Formula; Symmetry; Case; Functional; Workfunction [eV]
Ir3Se8; R-3, No. 148; (11-20) slab, Se termination above Se and Ir2Se2; r2SCAN; 5.37
SrLa5Ag6; -; (010) thin film, approximately 8 Å thick, {110} in cubic notation, with gold replacing the outermost silver; PBEsol; 2.94